Computed values

Formula, Symmetry, Theory, Remark, Result
In, P6/mmm, PET-OMAD-S (machine-learned potential), -, cell volume V 26.17 Å³; number of atoms in the cell 1
orthorhombic CaLaScO4, "Cmc2_1, no. 36", PBE, -, cell volume V 403.2 Å³; number of atoms in the cell 28
rhombohedral Pb4GeCSn2, "R3m, no. 160", r2SCAN, -, "cell volume V (hexagonal axes, 24 atoms) 774.8 Å³; volume per atom 32.28 Å³"
PtIn2, Fm-3m, SevenNet-l3i5 (machine-learned potential), -, cell volume V 272.6 Å³; number of atoms in the cell 12
rhombohedral Cd5S3SeTe, "R3m, no. 160", r2SCAN, -, cell volume V (hexagonal axes) 836.0 Å³; number of formula units Z 3; volume per atom 27.87 Å³
orthorhombic RhCoPtAl3, "Immm, no. 71", PET-OMat-S (machine-learned potential), -, cell volume V 320.3 Å³; number of formula units Z 4
triclinic ICl3, "P-1, no. 2", r2SCAN+rVV10, -, cell volume V (8 atoms) 236.1 Å³
In3Ga3S2Se4, Cm, rev-vdW-DF2, -, cell volume V 634.8 Å³; number of formula units Z 2; volume per atom 26.45 Å³
trigonal MgHgCdS3, "P3m1, no. 156", LDA, -, cell volume V 286.5 Å³; number of formula units Z 2
CsCd2AlTe4, P3121, r2SCAN, -, cell volume V 881.8 Å³; number of formula units Z 3; volume per atom 36.74 Å³
GaAl5N6, P3m1, PET-MAD-S 1.6 (machine-learned potential), -, cell volume V (12 atoms) 126.9 Å³; volume per atom 10.57 Å³
Mn2Ge, Fm-3m, r2SCAN, -, cell volume V (Z = 4) 212.5 Å³
tetragonal PNH4, "P4_1, no. 76", r2SCAN+D4, -, cell volume V (24 atoms) 280.1 Å³; volume per atom 11.67 Å³
4H-NbSe2, P-6m2, r2SCAN+rVV10, -, cell volume V 268.9 Å³; number of atoms in the cell 12; volume per atom 22.41 Å³
orthorhombic CaPbAg4Ge2S8, "P222, no. 16", r2SCAN, -, cell volume V (Z = 1) 354.8 Å³
Ag2O, R-3m, vdW-DF2, -, "cell volume V (hexagonal axes, Z = 6) 301.0 Å³; volume per atom 16.72 Å³"
rhombohedral AgBiS2, "R-3m, no. 166", PBEsol, -, cell volume V (hexagonal axes) 254.7 Å³; number of formula units Z 3; volume per atom 21.22 Å³
tetragonal AgInSiTe4, "I-4, no. 82", HSE06+D3, -, cell volume V 418.3 Å³; number of formula units Z 2
Sr2AsCl, R-3m, r2SCAN+rVV10, -, cell volume V (hexagonal axes) 367.4 Å³; number of formula units Z 3
Sc4In3N7, R3m, WC, -, "cell volume V (hexagonal axes, Z = 3) 500.1 Å³"
CsPbCl3, I4/mcm, PBEsol, -, cell volume V 686.0 Å³; number of formula units Z 4
monoclinic Mo2S3Se, "Pm, no. 6", GFN1-xTB (tight binding), doubtful: it relaxed to a cell whose proportions differ from the given one's by over 8%, cell volume V 109.3 Å³; number of atoms in the cell 6
tetragonal NaMgSb, "P4/nmm, no. 129", PBEsol+D3(BJ)-ATM, -, cell volume V (Z = 2) 153.3 Å³
orthorhombic Cu2ZnGa2S5, "C222, no. 21", r2SCAN, -, cell volume V (Z = 4) 750.0 Å³
rhombohedral ZnInGaO4, "R3m, no. 160", HSE06, -, "cell volume V (hexagonal axes, Z = 3) 244.9 Å³"
monoclinic InGa7N8, "Cm, no. 8", r2SCAN+rVV10, -, cell volume V (32 atoms) 378.6 Å³; volume per atom 11.83 Å³
SrNiTeO6, P312, r2SCAN, -, cell volume V (Z = 1) 118.9 Å³
monoclinic Ca3Cu4Sn7, "C2/m, no. 12", r2SCAN, -, cell volume V 626.1 Å³; number of atoms in the cell 28
orthorhombic Ti2TaWSi4, "Pmm2, no. 25", r2SCAN, -, cell volume V 119.5 Å³; number of atoms in the cell 8
monoclinic Ni3PdPt4Sn4, "Cm, no. 8", PET-OMat-S (machine-learned potential), -, cell volume V (24 atoms) 402.5 Å³; volume per atom 16.77 Å³
trigonal NbMoS2Se2, "P3m1, no. 156", optB88-vdW, -, cell volume V (6 atoms) 124.7 Å³; volume per atom 20.79 Å³
BeSnP2, I-42d, r2SCAN, -, cell volume V 317.9 Å³; number of atoms in the cell 16